Calculated properties

bilayer of BiOCl; r2SCAN+rVV10 (remark: this method failed a lab check: normal stiffness); layer-breathing force constant per unit area (K$_{z}$): 73.2 GPa/nm
AlAg$_{6}$Cd (space group #187); PBEsol; lowest zone-centre optic mode frequency (negative when imaginary): 53.83 1/cm; phonon contribution to the basal-plane electrical resistivity at 300 K: 6.285 μΩ·cm; c-axis electron-phonon resistivity at 300 K: 4.314 μΩ·cm; electron-phonon coupling constant λ: 0.268; electron mean free path at 300 K: 20.67 nm
Ni2In3 on InAlAs2(110); r2SCAN; specific interfacial energy: 0.81 J m⁻²
PbBaBr$_{2}$F$_{2}$ (space group #99); r2SCAN; conduction-band effective mass parallel to the ab plane: 0.55 m₀; effective electron mass in the c direction: 0.31 m₀
ZnCu$_{2}$Ca (space group #194); r2SCAN; ρ × λ (worst axis): 20.3 ×10⁻¹⁶ Ω m²
CoSrF$_{6}$ (space group #12); r2SCAN+U; electron DOS mass m$_{de}$: 27 m₀; conduction-band effective DOS at 300 K: 3.6e+21 cm⁻³; splitting between the lowest CB and the next like-spin CB: 0.38 eV; effective mass of holes: 6.8 m₀; m$_{dh}$*: 7.3 m₀; N$_{V}$ (300 K): 4.9e+20 cm⁻³
Sb4Se5S (space group P21/m); r2SCAN+rVV10; E$_{form}$: -0.29 eV/atom
HfAg$_{2}$K$_{2}$S$_{4}$ (space group #21); r2SCAN+rVV10; effective mass of electrons: 0.42 m₀
NaSe2 (space group I-42d); LDA; theoretical width of the largest electronic gap close to E$_{F}$: 1.119 eV; theoretical energy of the lowest unoccupied state relative to the highest occupied state: 1.119 eV
MoW$_{2}$ZrSe$_{3}$S$_{5}$ (space group #6); r2SCAN+D3(BJ); density: 6.614 g/cc; mean nearest-neighbour (NN) spacing: 2.455 Å; a-axis length: 5.753 Å; unit cell dimension b: 3.294 Å; unit-cell edge length c: 12.61 Å; angle between the a and c axes of the conventional cell: 90.05 degrees
Al$_{2}$Pt$_{3}$Pd$_{2}$ (space group #12); r2SCAN; minimum Pd–Al interatomic distance: 2.57 Å; minimum Pt–Al interatomic distance: 2.58 Å
NiMoNb$_{2}$Ti$_{2}$ (space group #99), -1.5% biaxial strain in the (110) plane; PBEsol; average volume per atom: 15.3 A^3/atom